titanium(II) chloride (TiCl2) in Fd-3m
functional: r²SCAN+U+rVV10
largest altermagnetic band splitting: 0.18 eV
average altermagnetic spin splitting: 0.028 eV
altermagnetic (AM) stabilisation energy ΔE = min(E_non-AM) − min(E_AM): 1.4 meV per magnetic atom

AsCuFeO5 in C2/c
functional: r²SCAN
largest altermagnetic band splitting: 0.32 eV
average altermagnetic spin splitting: 0.078 eV
altermagnetic (AM) stabilisation energy ΔE = min(E_non-AM) − min(E_AM): 13.5 meV per magnetic atom

MnSO4 in Cmcm
functional: r²SCAN+rVV10
largest altermagnetic band splitting: 0.03 eV
average altermagnetic spin splitting: 0.008 eV
altermagnetic (AM) stabilisation energy ΔE = min(E_non-AM) − min(E_AM): 1.4 meV per magnetic atom